Computed values

Crystal; Symmetry; Case; lab value; Theory; Remark; Result
chalcopyrite SnCdSb2; -; -; -; HSE06 hybrid DFT; -; theoretical band gap 0.2 eV
GaRhZr4; I422, no. 97; -; -; r2SCAN meta-GGA; -; "permittivity at 633 nm (ε1) -6.6; permittivity at 633 nm (ε2) 18"
AlInSe2S; Cc, no. 9; -; -; r²SCAN+rVV10; -; volume 25 Å³ per atom
ZnSrSi; P6_3/mmc, no. 194; electrons; -; HSE06+SOC; -; "highest power factor over relaxation time (300 K) 3.9 ×10¹⁰ W/(m K² s); highest power factor over relaxation time (600 K) 13 ×10¹⁰ W/(m K² s); highest power factor over relaxation time (900 K) 22 ×10¹⁰ W/(m K² s)"
MnNaCs2H6; P-3m1, no. 164; -1.5% biaxial strain in the (0001) plane; -; HSE06 hybrid DFT; doubtful: the k-points may have missed a band edge, or a crossing of bands; theoretical band gap 2.7 eV
CdBaPF; P4/nmm, no. 129; -; -; r2SCAN meta-GGA; -; distance to the next valence band 0.00 eV
SbSiTe3; R-3, no. 148; -; -; the RPA on formation and cohesion (on r²SCAN's orbitals); -; "cohesive energy by the RPA 2.89 eV per atom; formation energy by the RPA -0.12 eV per atom"
Pt3Ni4Cu; I4/mmm; at 10 GPa; -; rMS-RPBEl; -; theoretical band gap 0.0 eV
TiIn2O5; Pnma, no. 62; Ti vacancy; -; r²SCAN with HSE06 band edges; -; "zero phonon line (hole capture at charge 0) 1.86 eV; classical barrier to nonradiative capture (hole capture at charge 0) 0.12 eV"
Pt2LiK2O6; C2/m, no. 12; -; -; r2SCAN meta-GGA; -; "mean Bader charge (K) 0.86 e; mean Bader charge (Li) 0.91 e; mean Bader charge (Pt) 1.65 e; mean Bader charge (O) -0.99 e"
SrAs2Se2S2; P1, no. 1; -; -; DFT (PBEsol); -; "shear modulus (Hill average) 7.89 GPa; Young's modulus (Hill average) 21.02 GPa; highest zone-centre vibration of the computed cell 366.2 cm⁻¹; energy of mixing from SrAs2S4 and SrAs2Se4 in the P1 structure -3.771 meV/atom; Poisson's ratio (Hill average) 0.332; longitudinal speed of sound in a polycrystal 2.772 km/s"
Sr3P6O6N8; P-3, no. 147; Er-for-Sr substitution, site 1a at 0 0 0, in equilibrium with the phases into which the crystal would decompose; -; r²SCAN with HSE06 band edges; -; formation energy with Fermi level in mid gap 2.24 eV
cubic perovskite CsCaF3; Pm-3m; at 300 K; -; r2SCAN meta-GGA; -; "frequency below which heat is carried in 100 nm grains (50%) 196 cm-1; frequency below which heat is carried in 100 nm grains (90%) 282 cm-1"
SnTi2S5Te; P1, no. 1; -; -; r²SCAN+D3(BJ); -; lowest optical phonon at the zone centre (negative if imaginary) 57.63 cm⁻¹
CoFeScB2; I-4m2, no. 119; -; -; r²SCAN+SOC; -; "orbital moments (spins along c, Sc) 0.002 μB; orbital moments (spins along c, Co) 0.021 μB; orbital moments (spins along a, Sc) -0.003 μB; orbital moments (spins along a, Fe) 0.037 μB; orbital moments (spins along a, Co) 0.036 μB"
R-Nb2O5; -; +5.4% shear strain between [010] and [001]; unstrained Nb2O5 (amorphous): static permittivity 41.4 (ac value); r2SCAN meta-GGA; -; static dielectric constant 22
inverse Heusler SnRuMn2; -; -; -; DFT (PBEsol); doubtful; lowest optical phonon at the zone centre (negative if imaginary) 204.5 cm⁻¹
TaNbInC; P-6m2; -; -; r2SCAN meta-GGA; -; "interband ε2 (3 eV) 20; interband ε2 (5 eV) 12"
Cs2K2OI2; I4/mmm; -; -; r2SCAN meta-GGA; -; theoretical smallest direct gap 1.888 eV
Pd2DyGe2; I4/mmm, no. 139; -; -; r2SCAN meta-GGA; -; "plasma energy 5.5 eV; root mean square Fermi speed 0.69 ×10⁶ m/s; states of both spins at Fermi level 0.44 per eV per atom; electron phonon coupling lambda 0.53; transport electron phonon coupling 0.56; phonon energy below which half of the transport coupling lies 9.5 meV"
matlockite-type PrOCl; -; at 300 K; -; r2SCAN meta-GGA; -; "median speed (heat carriers along the worst direction) 1.7 km/s; median lifetime (heat carriers along the worst direction) 9.5 ps"
Ni2Ti2Sc; P4/mbm, no. 127; -; -; r2SCAN meta-GGA; -; "mean Bader charge (Sc) 1.20 e; mean Bader charge (Ti) 1.13 e; mean Bader charge (Ni) -1.73 e"
NiMnSc; Imma, no. 74; -; -; r2SCAN meta-GGA; -; bulk modulus 111 GPa
ordered Ga0.5Al0.25In0.25P; Amm2, no. 38; -; -; HSE06 hybrid DFT; -; theoretical band gap 1.9 eV
Zn3Ni2Hf3; P-62m, no. 189; -; -; r2SCAN meta-GGA; -; "mean Bader charge (Hf) 1.51 e; mean Bader charge (Ni) -1.43 e; mean Bader charge (Zn) -0.56 e"
Hf3Te2 (001); I4/mmm, no. 139; Te termination above Hf; -; r²SCAN+rVV10; -; "cleavage energy 28.7 meV/Å²; tensile surface stress averaged over directions 0.0 N/m"
FeKCl4; Pnna, no. 52; -; -; r²SCAN+U+rVV10; -; "mean Bader basin volume (K) 20.7 Å³; mean Bader basin volume (Fe) 11.0 Å³; mean Bader basin volume (Cl) 33.7 Å³"
PaRaO3; Pnma, no. 62; -; -; r2SCAN meta-GGA; -; "largest spin moment within a sphere 0.77 μB; mean spin splitting in the top 1 eV of filled states 0.002 eV; mean spin splitting in the bottom 1 eV of empty states 0.015 eV; best other order less best altermagnet 0.7 meV per magnetic atom"
Ga2CuAsS2; I-4m2, no. 119; -; -; HSE06+SOC; -; "undoped Seebeck coefficient (a, 600 K) -522 μV/K; undoped Seebeck coefficient (a, 900 K) -340 μV/K; undoped Seebeck coefficient (c, 600 K) -559 μV/K; undoped Seebeck coefficient (c, 900 K) -356 μV/K"
GaMg3Ca2; R-3m, no. 166; -; -; r2SCAN meta-GGA; metallic, and in good metals electrons carry most of the heat; "bulk over shear modulus 1.48; longitudinal sound speed 5.33 km/s; transverse sound speed 3.18 km/s; mean sound speed 3.52 km/s; Debye temperature 355 K; minimum lattice thermal conductivity 0.75 W/(m K)"
AuPtPd2Sc4; R-3m, no. 166; -; -; r2SCAN meta-GGA; -; "absorption of a small sphere in water (400 to 700 nm) 31 μm²/μm³; absorption of a small sphere in water (700 to 1350 nm) 6.6 μm²/μm³"
V3Mo2Cr; Cmmm; -; -; r2SCAN meta-GGA; -; "mean Bader basin volume (V) 11.7 Å³; mean Bader basin volume (Mo) 17.2 Å³; mean Bader basin volume (Cr) 13.4 Å³"